Compound & Symmetry & Functional & Result \\
\hline
C₅Hf₄Ta & No. 87 & r²SCAN & atomic volume 12 Å3/atom \\
Ni₆SiZn₅ & No. 71 & r²SCAN & mean Bader effective charge QB of Ni -0.27 e; mean Bader effective charge QB of Zn 0.26 e; mean Bader effective charge QB of Si 0.37 e \\